At the r2SCAN + spin-orbit coupling level, defect chalcopyrite Al₂HgTe₄ shows a Seebeck coefficient at zero doping and T = 600 K of -541 uV/K and a Seebeck coefficient at zero doping and T = 900 K of -401 uV/K.

At the DFT-r2SCAN level, BiCu₂O₆As (Pnma) shows an elastic shear modulus of 35.7 GPa, a Young's modulus of elasticity of 93.1 GPa, a Poisson's ratio σ of 0.30, a density ρ of 6.78 g/cm^3, an inverse volume compressibility of 72.9 GPa and an A^U of 1.6.